{"compound": "ordered Ta₀.₅Nb₀.₅As₀.₅P₀.₅", "space_group": "Imm2", "method": "PBE", "unit cell volume [Å³]": 134.2, "number of atoms in the cell": 8}
{"compound": "NaAgGa₂O₄", "space_group": "P2₁", "method": "HSE06", "unit cell volume [Å³]": 216.6, "number of atoms in the cell": 16}
{"compound": "K₂Zn₃SnP₄", "space_group": "Cm", "method": "r2SCAN+rVV10", "volume of the conventional unit cell [Å³]": 451.8, "number of atoms in the cell": 20, "volume per atom [Å³]": 22.59}
{"compound": "Fr₂PuO₅", "space_group": "P4/mmm", "method": "r2SCAN+U", "unit cell volume [Å³]": 202.3, "number of atoms in the cell": 8}